First-principles data

r²SCAN+rVV10 run on Br6 Ge2 Li1 Na1 (C2/c, monoclinic) finished: Li quadrupolar coupling magnitude = 0.050 MHz, highest ν_NQR(Li) = 0.027 MHz, EFG Vzz (Ge) = -5.00 ×10²¹ V/m², Ge quadrupolar asymmetry parameter ηQ = 0.43, Ge quadrupolar coupling magnitude = 23.7 MHz, highest ν_NQR(Ge) = 3.89 MHz
DFT (r2SCAN) run on Bi4 Pd3 Zr3 (I-43d, cubic) finished: Bi quadrupolar coupling magnitude = 213 MHz, highest ν_NQR(Bi) = 35.5 MHz